Q: What does PBEsol give for Co5Al3 [P3m1]?
A: The conventional cell volume is 94.23 Å³ and the number of formula units Z is 1.

Task: estimate the r2SCAN result for tetragonal SrLaNiO4 [I4mm].
Answer: conventional cell volume (Z = 2) 180.7 Å³

Q: What does r2SCAN give for hexagonal Zr6GaSi [P-6m2]?
A: The conventional cell volume is 162.1 Å³ and the number of formula units Z is 1.

Q: What does r2SCAN+U give for spinel magnesium chromite?
A: The conventional cell volume (56 atoms) is 581.3 Å³ and the volume per atom is 10.38 Å³.

Q: What does EAM (force field) give for MoCu5 [R32]?
A: The conventional cell volume (hexagonal axes) is 231.0 Å³ and the number of atoms in the cell is 18.

Task: estimate the r2SCAN result for triclinic Na2CaP2O7 (sodium calcium pyrophosphate) [P-1].
Answer: conventional cell volume (Z = 2) 315.1 Å³

Q: What does HSE12s give for rhombohedral ScIr2Ga4 [R-3m]?
A: The conventional cell volume (hexagonal axes, Z = 3) is 335.3 Å³ and the volume per atom is 15.97 Å³.

Q: What does PET-OMat-S (machine-learned potential) give for monoclinic ZrTaNb [Cm]?
A: The conventional cell volume is 118.0 Å³, the number of formula units Z is 2 and the volume per atom is 19.66 Å³.

Task: estimate the r2SCAN+rVV10 result for orthorhombic Cr2ZrGeS6 [Fdd2].
Answer: conventional cell volume (80 atoms) 1578 Å³

Q: What does PBEsol give for hexagonal SnGe [P63mc]?
A: The conventional cell volume is 228.4 Å³, the number of formula units Z is 4 and the volume per atom is 28.55 Å³.

Task: estimate the HSE06 result for trigonal HgZnTe2 [P3m1].
Answer: conventional cell volume 127.9 Å³ and number of formula units Z 1

Task: estimate the PBEsol result for Ti2Sn2O7 [C2/m].
Answer: conventional cell volume 316.5 Å³, number of formula units Z 2 and volume per atom 14.39 Å³

Task: estimate the r2SCAN+rVV10 result for tetragonal Ir4GeSi [P4/mmm].
Answer: conventional cell volume (6 atoms) 90.68 Å³

Q: What does PBEsol give for BeCd2S3 [P3m1]?
A: The conventional cell volume (Z = 2) is 251.9 Å³.

Q: What does PBE give for rhombohedral Cs4BiNbBr12 [R-3m]?
A: The conventional cell volume (hexagonal axes) is 2250 Å³, the number of atoms in the cell is 54 and the volume per atom is 41.67 Å³.

Q: What does SevenNet-0 (machine-learned potential) give for tetragonal BaAuCdGe2 [I-4m2]?
A: The conventional cell volume is 245.4 Å³ and the number of atoms in the cell is 10.

Task: estimate the r2SCAN result for ErPO4 [I41/amd].
Answer: conventional cell volume (Z = 4) 278.9 Å³ and volume per atom 11.62 Å³

Task: estimate the r2SCAN+rVV10 result for monoclinic Ac4Mg3Ir2 [P2/m].
Answer: conventional cell volume (9 atoms) 294.7 Å³

Q: What does Stillinger-Weber (force field) give for monoclinic Cd8Se3STe4 [Pm]?
A: The conventional cell volume is 485.3 Å³ and the number of formula units Z is 1.

Task: estimate the r2SCAN result for monoclinic Sc6SnGe2Se3 [C2/m].
Answer: conventional cell volume 519.1 Å³, number of atoms in the cell 24 and volume per atom 21.63 Å³

Q: What does r2SCAN+U give for monoclinic Ce3Th3O11 [Pm]?
A: The conventional cell volume is 260.3 Å³ and the number of formula units Z is 1.

Task: estimate the r2SCAN result for ZrVC2 [C2/m].
Answer: conventional cell volume (Z = 4) 176.1 Å³

Q: What does r2SCAN+rVV10 give for cubic Cs4Pa3US12 [Im-3m]?
A: The conventional cell volume (Z = 2) is 1161 Å³.

Q: What does rVV10 give for cubic HfPtSn [F-43m]?
A: The conventional cell volume (Z = 4) is 266.3 Å³.